Calculated properties

| Compound | Symmetry | Method | Result |
|---|---|---|---|
| Cu4Nb4TaSi4 | I4/m | DFT-r2SCAN | bare intraband plasma frequency ħω_p 2.55 eV; minimum unscreened plasma energy over polarizations 2.42 eV; energy of the lowest-lying plasmon 19.54 eV; solar absorptance at zero transmittance 45 %; luminous transmittance T_lum for a 10 nm thin film 24 %; energy width ΔE of the hyperbolic window 0.00 eV |
| Y2Pd3Ga4Al | P-4m2 | DFT-r2SCAN | bare intraband plasma frequency ħω_p 5.23 eV; minimum unscreened plasma energy over polarizations 3.23 eV; energy of the lowest-lying plasmon 13.85 eV; −ε1/ε2 at 633 nm 0.71; solar absorptance at zero transmittance 35 %; luminous transmittance T_lum for a 10 nm thin film 40 % |
| PdSrRaO2F2 | I4mm | DFT-r2SCAN | bare intraband plasma frequency ħω_p 1.66 eV; minimum unscreened plasma energy over polarizations 0.02 eV; energy of the lowest-lying plasmon 0.79 eV; interband transition threshold 1.18 eV; optical transparency window width ΔE above the plasmon 0.39 eV; solar absorptance at zero transmittance 83 % |
| ScC | Pnma | DFT-r2SCAN | bare intraband plasma frequency ħω_p 1.95 eV; minimum unscreened plasma energy over polarizations 1.48 eV; energy of the lowest-lying plasmon 10.10 eV; solar absorptance at zero transmittance 65 %; luminous transmittance T_lum for a 10 nm thin film 52 %; energy width ΔE of the hyperbolic window 0.00 eV |
| Nb4CAs2 | Pbam | DFT-r2SCAN | bare intraband plasma frequency ħω_p 3.64 eV; minimum unscreened plasma energy over polarizations 2.86 eV; energy of the lowest-lying plasmon 20.98 eV; solar absorptance at zero transmittance 43 %; luminous transmittance T_lum for a 10 nm thin film 21 %; energy width ΔE of the hyperbolic window 0.00 eV |
| Al8Sc3La | P3m1 | DFT-r2SCAN | bare intraband plasma frequency ħω_p 3.41 eV; minimum unscreened plasma energy over polarizations 3.30 eV; energy of the lowest-lying plasmon 14.33 eV; −ε1/ε2 at 633 nm 0.06; solar absorptance at zero transmittance 39 %; luminous transmittance T_lum for a 10 nm thin film 17 % |
| Sc2CuAl3 | P63/mmc | DFT-r2SCAN | bare intraband plasma frequency ħω_p 3.62 eV; minimum unscreened plasma energy over polarizations 3.50 eV; energy of the lowest-lying plasmon 15.14 eV; −ε1/ε2 at 633 nm 0.12; solar absorptance at zero transmittance 41 %; luminous transmittance T_lum for a 10 nm thin film 24 % |
| TbNi3Ga2 | P6/mmm | DFT-r2SCAN | bare intraband plasma frequency ħω_p 4.07 eV; minimum unscreened plasma energy over polarizations 2.17 eV; energy of the lowest-lying plasmon 14.95 eV; −ε1/ε2 at 633 nm 0.34; solar absorptance at zero transmittance 39 %; luminous transmittance T_lum for a 10 nm thin film 30 % |